C10H2F4O2S (space group P-1, #2) by HSE → calculated least direct gap 4.28 eV, calculated band gap with spin-orbit coupling 4.15 eV
ZrNa2GeTe4 (space group P2/m, #10) by r2SCAN+rVV10 → calculated least direct gap 0.42 eV, calculated band gap with spin-orbit coupling 0.21 eV